| Formula | Space group | Theory | Result |
|---|---|---|---|
| Sc4Hf3Zr | C2/m | r²SCAN | DOS at E$_F$ with SOC 1.37 per eV per atom; SOC-corrected cohesive energy 4.90 eV per atom |
| Sc-Pt-Cu-Ga compound Sc$_4$PtCu$_2$Ga | #166 | r²SCAN | DOS at E$_F$ with SOC 0.68 per eV per atom |
| V-Rh-Pt compound V$_2$Rh$_3$Pt$_3$ | #187 | r²SCAN | DOS at E$_F$ with SOC 0.82 per eV per atom; SOC-corrected cohesive energy 5.52 eV per atom |
| TlAg$_2$PdBr$_8$ (thallium silver palladium bromide) | #10 | r²SCAN+rVV10 | DOS at E$_F$ with SOC 0.23 per eV per atom |
| Sn$_5$Te$_4$S | #160 | r²SCAN+rVV10 | DOS at E$_F$ with SOC 0.001 per eV per atom |
| Au-Ga compound Au$_2$Ga | #11 | r²SCAN | DOS at E$_F$ with SOC 0.31 per eV per atom |
| La-Rh-Bi compound LaRhBi$_2$ | #139 | r²SCAN+rVV10 | DOS at E$_F$ with SOC 0.63 per eV per atom |
| YIr2Al2 | P4/nmm | r²SCAN | DOS at E$_F$ with SOC 0.44 per eV per atom; SOC-corrected cohesive energy 5.78 eV per atom |
| La$_{21}$V$_8$C$_{12}$Bi$_7$ | #225 | r²SCAN | DOS at E$_F$ with SOC 0.30 per eV per atom |
| Hf-Mn-Co compound Hf$_8$MnCo$_2$ | #12 | r²SCAN | DOS at E$_F$ with SOC 0.73 per eV per atom; SOC-corrected cohesive energy 5.58 eV per atom |
| Sr-Rh-Pb compound Sr$_3$Rh$_4$Pb$_{13}$ | #223 | r²SCAN | DOS at E$_F$ with SOC 0.49 per eV per atom |
| Ag2Au6Sn | C2/m | r²SCAN | DOS at E$_F$ with SOC 0.24 per eV per atom |
| Ba$_2$Au$_3$AlGe$_4$ (barium gold aluminum germanide) | #115 | r²SCAN | DOS at E$_F$ with SOC 0.33 per eV per atom |
| MgNb4Ir5 | P4/mmm | r²SCAN | DOS at E$_F$ with SOC 0.76 per eV per atom; SOC-corrected cohesive energy 6.46 eV per atom |
| Zr-Ti-Sn compound ZrTiSn | #189 | r²SCAN | DOS at E$_F$ with SOC 0.63 per eV per atom |
| Ni3Pd2Pt3 | Pmmm | r²SCAN | DOS at E$_F$ with SOC 1.23 per eV per atom |
| Ca-Ag-Sn compound Ca$_8$Ag$_2$Sn | #12 | r²SCAN | DOS at E$_F$ with SOC 0.56 per eV per atom |
| AlSbSe4 | C2/m | r²SCAN+rVV10 | DOS at E$_F$ with SOC 0.31 per eV per atom |
| CdAlBiTe (cadmium aluminum bismuth telluride) | #160 | r²SCAN+rVV10 | DOS at E$_F$ with SOC 0.001 per eV per atom |
| CuAm$_3$GeS$_7$ | #173 | r²SCAN | DOS at E$_F$ with SOC 0.59 per eV per atom |
| La-Mg-Pd-Sn compound LaMgPdSn$_2$ | #119 | r²SCAN | DOS at E$_F$ with SOC 0.26 per eV per atom |
| Ca3Ni6Pd2Pt | R-3m | r²SCAN | DOS at E$_F$ with SOC 0.57 per eV per atom |
| Ca5ScAu6 | Cmmm | r²SCAN | DOS at E$_F$ with SOC 0.62 per eV per atom |
| YV$_6$Sn$_2$Ge$_4$ (yttrium vanadium tin germanide) | #191 | r²SCAN | DOS at E$_F$ with SOC 0.27 per eV per atom |
| SrRh2Sn | P63/mmc | r²SCAN | DOS at E$_F$ with SOC 0.35 per eV per atom |
| MnIr5 | Cmmm | r²SCAN | DOS at E$_F$ with SOC 0.76 per eV per atom; SOC-corrected cohesive energy 6.03 eV per atom |
| Mg-Rh-Ir compound MgRhIr$_2$ | #74 | r²SCAN | DOS at E$_F$ with SOC 0.81 per eV per atom; SOC-corrected cohesive energy 5.18 eV per atom |
| Mg-Au-In compound Mg$_4$Au$_5$In | #123 | r²SCAN | DOS at E$_F$ with SOC 0.27 per eV per atom |
| La-Pd-Sn compound La$_2$PdSn$_8$ | #123 | r²SCAN | DOS at E$_F$ with SOC 0.57 per eV per atom |
| Mg-Au compound MgAu$_2$ | #63 | r²SCAN | DOS at E$_F$ with SOC 0.25 per eV per atom |
| FePtO$_4$ (iron platinum oxide) | #109 | r²SCAN+U | DOS at E$_F$ with SOC 0.25 per eV per atom |
| SrTaRuAs2 | I-4m2 | r²SCAN | DOS at E$_F$ with SOC 0.50 per eV per atom |